Simulation summary

According to r²SCAN+rVV10, W2S3Se (P3m1) has a unit cell volume of 112.5 Å³, a number of formula units Z of 1 and a volume per atom of 18.75 Å³.
At the LDA level, Ti2NbAl5 (I4/mmm, #139) shows a unit cell volume of 244.4 Å³ and a number of formula units Z of 2.
At the r2SCAN level, CdRh2In (Fm-3m, #225) shows a unit cell volume (Z = 4) of 260.4 Å³.
At the PBEsol level, Cs2NaLi2Br5 (C2/m, #12) shows a unit cell volume of 628.9 Å³ and a number of formula units Z of 2.
According to PBE, rhombohedral BaTiO3 (R3m, #160) has a unit cell volume (hexagonal axes) of 203.1 Å³ and a number of atoms in the cell of 15.
At the AM05 level, ZnSnN2 (R3m, #160) shows a unit cell volume (hexagonal axes) of 165.1 Å³, a number of atoms in the cell of 12 and a volume per atom of 13.76 Å³.
At the MACE-MPA-0 (machine-learned potential) level, TbTe (Fm-3m, #225) shows a unit cell volume (Z = 4) of 235.8 Å³.
According to r2SCAN, Sc2Zr3Pb2B8 (P-6m2, #187) has a unit cell volume (15 atoms) of 199.8 Å³ and a volume per atom of 13.32 Å³.
At the LDA level, CsRbWO4 (I-4, #82) shows a unit cell volume of 396.1 Å³, a number of formula units Z of 2 and a volume per atom of 28.29 Å³.
According to PBEsol, Zn7S4Se3 (R3m) has a unit cell volume (hexagonal axes) of 863.2 Å³ and a number of atoms in the cell of 42.
According to r2SCAN, Pt3Ag2Au3B (P-62m, #189) has a unit cell volume of 141.0 Å³ and a number of formula units Z of 1.
At the HSEsol level, Cu2HgSnTe3S (Cm, #8) shows a unit cell volume (Z = 2) of 431.4 Å³.
At the WC level, wurtzite CdSe (P63mc) shows a unit cell volume (Z = 2) of 114.9 Å³.
According to optB86b-vdW, SrPdZrSe3 (Cmcm, #63) has a unit cell volume (Z = 4) of 539.0 Å³.
According to r2SCAN, LaAlRu2O6 (R3, #146) has a unit cell volume (hexagonal axes, Z = 3) of 333.7 Å³.
According to PET-OMAD-S (machine-learned potential), ZrTiN (Cmmm, #65) has a unit cell volume of 165.8 Å³, a number of atoms in the cell of 12 and a volume per atom of 13.82 Å³.
At the r2SCAN level, Li2MoNF5 (P-1) shows a unit cell volume of 234.5 Å³, a number of atoms in the cell of 18 and a volume per atom of 13.03 Å³.
At the PET-OMat-S (machine-learned potential) level, CoPt2Ni (Pmmm, #47) shows a unit cell volume (Z = 1) of 53.50 Å³.
According to PBEsol, Na2CdZn3AlGaSe8 (P1) has a unit cell volume (16 atoms) of 402.7 Å³.
At the r2SCAN level, RbNbV2O8 (Pnma) shows a unit cell volume (Z = 4) of 757.4 Å³ and a volume per atom of 15.78 Å³.
At the HSE06 level, Pt2PbGa2 (P63/mmc, #194) shows a unit cell volume of 193.3 Å³ and a number of atoms in the cell of 10.
At the BEEF-vdW level, α-Na3AlF6 shows a unit cell volume of 249.2 Å³ and a number of formula units Z of 2.
At the rev-vdW-DF2 level, AlBN2 (Cm) shows a unit cell volume of 140.4 Å³, a number of formula units Z of 4 and a volume per atom of 8.774 Å³.
At the r2SCAN level, Pt3Au2 (R-3m, #166) shows a unit cell volume (hexagonal axes, Z = 3) of 241.5 Å³.
At the PET-OMat-S (machine-learned potential) level, CaHf2Pt2 (I4/mmm, #139) shows a unit cell volume of 229.5 Å³, a number of formula units Z of 2 and a volume per atom of 22.95 Å³.
At the MS1 level, Ti2MoNi (P4/mmm, #123) shows a unit cell volume of 58.33 Å³ and a number of formula units Z of 1.
At the EAM (force field) level, Pt2Cu3Ag2 (R3m, #160) shows a unit cell volume (hexagonal axes) of 294.8 Å³ and a number of atoms in the cell of 21.
According to PBE, NaBaAs (P63/mmc) has a unit cell volume (6 atoms) of 184.5 Å³.
At the r²SCAN+SOC level, Pb3ZnS2Se2 (R3m, #160) shows a unit cell volume (hexagonal axes) of 637.0 Å³ and a number of atoms in the cell of 24.
According to MACE-MPA-0 (machine-learned potential), PbZrO3 (P4mm, #99) has a unit cell volume of 75.97 Å³, a number of atoms in the cell of 5 and a volume per atom of 15.19 Å³.
According to PET-OMAD-S (machine-learned potential), Ga2AlNAs2 (I-4m2, #119) has a unit cell volume of 220.6 Å³, a number of formula units Z of 2 and a volume per atom of 18.38 Å³.
At the r2SCAN level, Mg2ZrNi (Cmcm, #63) shows a unit cell volume (16 atoms) of 311.7 Å³.